formula; space group; functional; result
BaC₂CdO₆; P6₃/m; DFT (r2SCAN); magnetic moment per formula unit 0.00 μB
Bi₃O₆Sc; R3̄; DFT (r2SCAN); net magnetic moment per formula unit 0.00 μB
CdMn2TiO6; R3; r2SCAN+U; net magnetic moment per formula unit 8.0 μB
Mn5Ir; Amm2; DFT (r2SCAN); total magnetic moment per formula unit 0.00 μB